MgTiN₂ [#122]; MACE-MPA-0 (machine-learned potential); modulus of rigidity (Hill average): 58.15 GPa; Young's modulus (Voigt–Reuss–Hill average): 153.9 GPa; C11: 213.5 GPa; C12: 106.8 GPa; C13: 124.9 GPa; C33: 170.7 GPa
cuprite Cu₂O, Mg_Cu-V_O; HSE06 (remark: Mg_Cu–v_O(+1) has rearranged away from the named sites); binding energy of the complex for (Mg_Cu-V_O)• formed from Mg_Cu• + V_O× (energy released on pairing): 0.22 eV
ScCuAuAl [#216]; r2SCAN; ωp: 5.16 eV; root-mean-square Fermi velocity: 6.72 ×10⁵ m/s; figure of merit ρ0λ: 12.9 ×10⁻¹⁶ Ω m²
1T-HfSe2 [P-3m1], -1% uniaxial strain along [0001]; r²SCAN+D3(BJ); length of lattice vector a: 3.747 Å; lattice parameter c: 6.136 Å; crystal density: 7.488 g/cc; average nearest-neighbour interatomic distance: 2.661 Å; minimum first-shell distance around Se: 2.661 Å; longest center-to-vertex distance in the Se coordination polyhedron: 2.661 Å [expt.: unstrained HfSe2 (P-3m1): density = 7.46 g/cm³; unstrained HfSe2 (octahedral coordination, P-3m1): a = 3.748, c = 6.159 Å]
ThCu₂Ge₂ [#12], (401̄) face; r2SCAN; surface energy σ: 0.95 J/m²
Hf4CrAlN2 [P-6m2]; AM05 (remark: doubtful); calculated E_gap: 0.00 eV
Rb₂SiF₆ [#225]; r²SCAN+rVV10; crystal density: 3.63 g/cc; cohesive energy: 4.74 eV/atom [expt.: density = 3.3383 g/cm³ (293 K)]
CaPdGe2 [Immm]; r2SCAN; imaginary part of the interband dielectric function at 0.5 eV: 46; imaginary part of the interband dielectric function at 0.75 eV: 30; imaginary part of the interband dielectric function at 1 eV: 39; imaginary part of the interband dielectric function at 1.25 eV: 32; imaginary part of the interband dielectric function at 1.5 eV: 23; imaginary part of the interband dielectric function at 2 eV: 17
hexagonal BaBr₂ [#189], -3% uniaxial strain along [1-100]; PBEsol; strain energy per atom: 3.015 meV/atom; stress along the uniaxial loading direction (positive for tension): -0.983 GPa
Sr₃YS₄ [#65]; r²SCAN+rVV10; resistivity–mean free path product along the worst axis: 33.9 ×10⁻¹⁶ Ω m²
Mo2RuB2 [Pnnm]; r2SCAN; ⟨V_Bader⟩(Mo): 12.3 Å3; ⟨V_Bader⟩(Ru): 14.9 Å3; ⟨V_Bader⟩(B): 7.7 Å3
C₇H₇NO₅U [#2]; r²SCAN+rVV10; bulk modulus B0: 19 GPa